Within HSE06 hybrid DFT, ScK₂CsP₂O₈ [P3̄m1] is found to have a lowest q = 0 optical phonon frequency ν_opt (minus sign if imaginary) of 50.60 1/cm.
Within mBEEF, ordered AlP₀.₅As₀.₅ [Pmc2₁] is found to have a volume of 21.6 Å³ per atom.
Within r2SCAN meta-GGA, the (100) surface of AuCaSb [F4̄3m] is found to have a WF of 3.60 eV.
Substitutional Mg on the Hf site (Mg_{Hf}) in 1T-HfTe₂ (25% Mg) was studied in HSE12, where its density of states N(E) averaged over approximately E_F ± 0.4 eV equals 0.377 states/eV per atom.
A neutral vacant Ti site (Va_{Ti}) in GaTi₃ [Pm3̄n] (32-atom cell, Ti-rich) was studied in HSE06 hybrid DFT (remark: doubtful: it includes the strain energy of another functional's geometry), where its ΔE_f equals 1.88 eV.
LaO₄N [R32] was studied in r2SCAN meta-GGA, where its volume equals 12.9 Å³ per atom.
Within r²SCAN+U, the (101̄) surface of MoLa₂CaO₆ [P2₁/c] (O termination above O and O, from the bulk band edges) is found to have a surface electron affinity χ of 2.23 eV.
BaSn(BO3)2 [R-3] was studied in r2SCAN meta-GGA, where its EFG tensor eigenvalue V_zz for Ba equals -8.52 ×10²¹ V/m², its (V_xx − V_yy)/V_zz at the Ba site equals 0.00, its absolute value of eQV_zz/h at the barium nucleus equals 48.6 MHz, its frequency of the uppermost Ba NQR line equals 24.3 MHz, its EFG tensor eigenvalue V_zz for Sn equals 1.02 ×10²¹ V/m² and its (V_xx − V_yy)/V_zz at the Sn site equals 0.00.
Within r2SCAN meta-GGA, ThCaRb₂O₄ [P2/m] is found to have an energy above hull (E_hull) of 22 meV/atom, a cohesive energy of 5.45 eV/atom, a ρ of 5.71 g cm⁻³ and a ΔH_f (incl. SOC) of -2.844 eV/atom.
Ba4TeSeI2 [P2/m] was studied in r²SCAN+rVV10, where its average on-site harmonic force constant for barium equals 59 N/m, its average on-site harmonic force constant for tellurium equals 78 N/m, its average on-site harmonic force constant for selenium equals 63 N/m and its average on-site harmonic force constant for iodine equals 47 N/m.
lithium niobate-type ZnGeO₃ was studied in HSE06 hybrid DFT, where its calculated band gap equals 3.62 eV.
Ca2PtN2 [I4/mmm] was studied in r2SCAN meta-GGA, where its energy above hull (E_hull) equals 0.0 meV/atom, its cohesive energy equals 4.75 eV/atom, its ρ equals 6.27 g cm⁻³ and its ΔH_f (incl. SOC) equals -0.852 eV/atom.